Simulation summary

| Compound | Symmetry | Theory | Result |
|---|---|---|---|
| InSb | - | MS2 | unit-cell volume 276.8 Å³; number of atoms in the cell 8 |
| MgLu₂Ni₉ | R3m | SevenNet-0 (machine-learned potential) | volume of the unit cell (hexagonal axes, 36 atoms) 484.8 Å³ |
| La₁₀MgTi₇O₃₀ | P3 | r2SCAN | unit-cell volume (Z = 1) 593.3 Å³ |
| Pt₃CuSnGe₃ | Pm | r2SCAN+rVV10 | unit cell volume (8 atoms) 135.7 Å³ |
| Pt | Im-3m | r2SCAN | unit cell volume (2 atoms) 31.04 Å³; volume per atom 15.52 Å³ |
| Ra₂FeTaO₆ | P4/mmm | r2SCAN+U | unit cell volume (Z = 2) 291.8 Å³ |
| AgInSe₂ | P4₂/m | LAK | unit cell volume (8 atoms) 284.4 Å³ |
| La₄Pt₂Zn₃Ag₃ | Fmm2 | SCAN+rVV10 | volume of the unit cell 1098 Å³; number of atoms in the cell 48 |
| NaHg2GaSe3S | Cm | PET-OMat-S (machine-learned potential) | cell volume 452.2 Å³; number of atoms in the cell 16 |
| delafossite AgScO₂ | - | PBEsol | conventional cell volume (hexagonal axes) 162.9 Å³; number of formula units Z 3; volume per atom 13.58 Å³ |
| Be₆Te₅Se | Cm | GFN1-xTB (tight binding) | volume of the conventional unit cell 496.9 Å³; number of atoms in the cell 24 |
| kyawthuite (BiSbO₄) | - | r2SCAN | unit cell volume (Z = 4) 315.4 Å³; volume per atom 13.14 Å³ |